Computed values

Formula & Space group & System & Functional & Electron mobility in the photodiode [cm2/V·s] & Hole mobility in the photodiode [cm2/V·s] \\
\hline
Mg2Cd3TeS4 & Cm & wavelength: 670, thickness: 2500, diameter: 30, bias: 5, gap: HSE06, bands: semilocal & AMSET (on r2SCAN's bands) & 175.7 & 19.9 \\